DFT results

Compound; Space group; Case; Theory; Average lattice thermal conductivity at room temperature from the Boltzmann transport equation with a machine-learned potential [W m⁻¹ K⁻¹]; BTE-calculated κ_latt in the direction of easiest heat flow at room temperature (ML interatomic potential) [W m⁻¹ K⁻¹]; Lowest principal lattice thermal conductivity (LTC) at room temperature from a phonon BTE calculation with a machine learning potential (MLP) [W m⁻¹ K⁻¹]; max/min LTC anisotropy at room temperature (MLIP-BTE); Direction-averaged LTC in the isotopically pure limit at room temperature (MLP-based phonon BTE) [W m⁻¹ K⁻¹]; Mean relative phonon linewidth at room temperature (BTE, machine-learning potential) [%]
BaPb2Sc2S6; C2/c; temperature: 300; Boltzmann equation in PET-MAD, on a structure that the potential relaxed and DFT didn't; 0.61; 0.99; 0.41; 2.46; 0.61; 7.66